First-principles data

La₄BiAs₃ (I4/mmm, no. 139) by r2SCAN+rVV10 => unit-cell volume 499.2 Å³, number of atoms in the cell 16
Al₂GaPAs₂ (Imm2, no. 44) by GFN1-xTB (tight binding) => unit-cell volume (12 atoms) 264.6 Å³
RuCu (P-6m2, no. 187) by DFT (PBE) => unit-cell volume (Z = 1) 26.28 Å³
rock-salt LaTe by DFT (PBEsol) => unit-cell volume 260.3 Å³, number of atoms in the cell 8
Ag4OSe (P4mm) by DFT-LDA (remark: doubtful: it relaxed to a cell whose proportions differ from the given one's by over 8%) => unit-cell volume 113.7 Å³, number of formula units Z 1, volume per atom 18.95 Å³
Rb₂AgVS₄ (Fddd, no. 70) by PBE+D3 => unit-cell volume (64 atoms) 1745 Å³
Cu₂SiTe₃ (Imm2, no. 44) by DFT (PBEsol) => unit-cell volume 304.8 Å³, number of atoms in the cell 12
Co₂Ir (P-6m2, no. 187) by DFT (r2SCAN) (remark: not the ground state; doubtful) => unit-cell volume 73.67 Å³, number of atoms in the cell 6
As₂O₃ (Pccn, no. 56) by PET-OMAD-S+D3(BJ) (machine-learned potential) => unit-cell volume 283.9 Å³, number of atoms in the cell 20
Li₂SrSnSe₄ (I-42m, no. 121) by MACE-MPA-0 (machine-learned potential) => unit-cell volume (16 atoms) 416.3 Å³
Pd₃TaTeSe₇ (Pm, no. 6) by rVV10 => unit-cell volume (Z = 1) 274.6 Å³, volume per atom 22.88 Å³
Dy2Si9B36C (Cm) by DFT (r2SCAN) => unit-cell volume (Z = 2) 969.6 Å³
Cd₂SeTe (P3m1, no. 156) by DFT (r2SCAN) => unit-cell volume 128.1 Å³, number of atoms in the cell 4, volume per atom 32.03 Å³
In₄Sn₃Pb (C222, no. 21) by MACE-MPA-0 (machine-learned potential) => unit-cell volume (Z = 2) 450.0 Å³
BiCuO₂ (C2/c, no. 15) by DFT (r2SCAN) => unit-cell volume 288.6 Å³, number of formula units Z 4, volume per atom 18.04 Å³
Hf4AuAsO2 (P-6m2) by DFT (r2SCAN) => unit-cell volume (Z = 1) 124.9 Å³, volume per atom 15.61 Å³